Simulation summary

formula; space group; functional; result
Ni2FeSnO6; R3; r2SCAN+U; "field gradient Vzz (Fe) 2.55 ×10²¹ V/m²; field gradient's asymmetry (Fe) 0.00; field gradient Vzz (Sn) 4.65 ×10²¹ V/m²; field gradient's asymmetry (Sn) 0.00"
BiClCu3O8Se2 francisite; -; r2SCAN+U+rVV10; "field gradient Vzz (Cl) -4.66 ×10²¹ V/m²; field gradient's asymmetry (Cl) 0.05; quadrupole coupling size (Cl) 9.20 MHz; highest NQR line (Cl) 4.60 MHz"
Rb4LiCu3F12; I4/mmm; r²SCAN; "field gradient Vzz (Rb) -0.64 ×10²¹ V/m²; field gradient's asymmetry (Rb) 0.31; quadrupole coupling size (Rb) 2.05 MHz; highest NQR line (Rb) 1.04 MHz; field gradient Vzz (Li) -0.11 ×10²¹ V/m²; field gradient's asymmetry (Li) 0.00"
tetragonal AuCuMnRh; I-4m2, No. 119; r²SCAN; "field gradient Vzz (Mn) -1.78 ×10²¹ V/m²; field gradient's asymmetry (Mn) 0.11; quadrupole coupling size (Mn) 14.2 MHz; highest NQR line (Mn) 4.26 MHz; field gradient Vzz (Rh) 4.15 ×10²¹ V/m²; field gradient's asymmetry (Rh) 0.00"
hexagonal Ir2Mg3PdY3; P-62m, No. 189; r²SCAN; "field gradient Vzz (Y) 4.76 ×10²¹ V/m²; field gradient's asymmetry (Y) 0.42; field gradient Vzz (Mg) -0.71 ×10²¹ V/m²; field gradient's asymmetry (Mg) 0.22; quadrupole coupling size (Mg) 3.41 MHz; highest NQR line (Mg) 1.01 MHz"
orthorhombic B3Mn8Si2; Pmmn, No. 59; r²SCAN; "field gradient Vzz (Si) 3.75 ×10²¹ V/m²; field gradient's asymmetry (Si) 0.41"
trigonal F9Hg2Tl3Zn; P-3m1, No. 164; r²SCAN; "field gradient Vzz (Zn) 0.087 ×10²¹ V/m²; field gradient's asymmetry (Zn) 0.00; quadrupole coupling size (Zn) 0.255 MHz; highest NQR line (Zn) 0.077 MHz"
monoclinic CPd2Y6; P2_1/c, No. 14; r²SCAN; "field gradient Vzz (Pd) 7.46 ×10²¹ V/m²; field gradient's asymmetry (Pd) 0.07; quadrupole coupling size (Pd) 119 MHz; highest NQR line (Pd) 35.7 MHz; field gradient Vzz (C) -0.24 ×10²¹ V/m²; field gradient's asymmetry (C) 0.32"
CaMg4Ir; Pmma; r²SCAN; "field gradient Vzz (Ca) 2.26 ×10²¹ V/m²; field gradient's asymmetry (Ca) 0.78; quadrupole coupling size (Ca) 2.23 MHz; highest NQR line (Ca) 0.447 MHz"
orthorhombic AsCdCoHO5; Pnma, No. 62; r2SCAN+U; "field gradient Vzz (Cd) -17.0 ×10²¹ V/m²; field gradient's asymmetry (Cd) 0.50; field gradient Vzz (Co) 10.6 ×10²¹ V/m²; field gradient's asymmetry (Co) 0.21; quadrupole coupling size (Co) 108 MHz; highest NQR line (Co) 23.0 MHz"
rhombohedral Bi3K3Te8U; R-3m, No. 166; r2SCAN+rVV10; "field gradient Vzz (K) -0.88 ×10²¹ V/m²; field gradient's asymmetry (K) 0.26; quadrupole coupling size (K) 1.29 MHz; highest NQR line (K) 0.650 MHz; field gradient Vzz (Bi) 8.55 ×10²¹ V/m²; field gradient's asymmetry (Bi) 0.72"
monoclinic Br6PaTl2; P2_1/c, No. 14; r2SCAN+rVV10; "field gradient Vzz (Tl) -3.60 ×10²¹ V/m²; field gradient's asymmetry (Tl) 0.28"